Calculated properties

Task: estimate the PBEsol+DMFT result for HfTiAg3 in P4mm.
Answer: electronic heat capacity coefficient γ 12.025 mJ/(mol K²)

Q: What does DFT-r2SCAN give for Ca2Rh5ZnB2 in P4/mbm?
A: The energy above hull is 13 meV/atom, the cohesive energy is 5.12 eV/atom, the states at Fermi level is 0.33 per eV per atom, the unenhanced Sommerfeld coefficient is 7.7 mJ/(mol K²) and the density is 8.18 g/cm³.

Q: What does DFT-r2SCAN give for Pt5Zn4Ga in P4/mmm?
A: The energy above hull is 27 meV/atom, the cohesive energy is 4.33 eV/atom, the states at Fermi level is 0.21 per eV per atom, the unenhanced Sommerfeld coefficient is 5.1 mJ/(mol K²), the density is 15.2 g/cm³ and the formation energy with spin-orbit coupling is -0.587 eV/atom.

Task: estimate the DFT-r2SCAN result for ZrPt5P in P4/mmm.
Answer: energy above hull 2 meV/atom, cohesive energy 6.20 eV/atom, states at Fermi level 0.35 per eV per atom, unenhanced Sommerfeld coefficient 5.67 mJ/(mol K²), density 16.37 g/cm³ and formation energy with spin-orbit coupling -0.804 eV/atom

Q: What does DFT-r2SCAN give for Ti6CuSn2 in P-62m?
A: The energy above hull is 73 meV/atom, the cohesive energy is 4.52 eV/atom, the states at Fermi level is 0.61 per eV per atom, the unenhanced Sommerfeld coefficient is 13.05 mJ/(mol K²), the density is 6.08 g/cm³ and the formation energy with spin-orbit coupling is -0.244 eV/atom.

Q: What does DFT-r2SCAN give for CaRhIn4 in Cmcm?
A: The energy above hull is 26 meV/atom, the cohesive energy is 3.35 eV/atom, the states at Fermi level is 0.42 per eV per atom, the unenhanced Sommerfeld coefficient is 5.94 mJ/(mol K²) and the density is 7.18 g/cm³.

Q: What does DFT-r2SCAN give for MgTi2O5 in Cmcm?
A: The vibrational entropy (50 K) is 8.8 J/(mol K), the vibrational entropy (100 K) is 32.0 J/(mol K), the vibrational entropy (200 K) is 89.6 J/(mol K), the vibrational entropy (298 K) is 140.8 J/(mol K), the vibrational entropy (600 K) is 256.8 J/(mol K) and the vibrational entropy (1000 K) is 352.8 J/(mol K).
Experiment gives MgTi2O5 (Cmcm) a standard entropy of 135.6 J/(mol K) (orthorhombic, 298 K).

Task: estimate the DFT-r2SCAN result for WMo3 in P2/m.
Answer: isochoric heat capacity (50 K) 17.2 J/(mol K), isochoric heat capacity (100 K) 56.4 J/(mol K), isochoric heat capacity (200 K) 85.2 J/(mol K), isochoric heat capacity (298 K) 92.8 J/(mol K), isochoric heat capacity (600 K) 98.0 J/(mol K) and isochoric heat capacity (1000 K) 99.2 J/(mol K)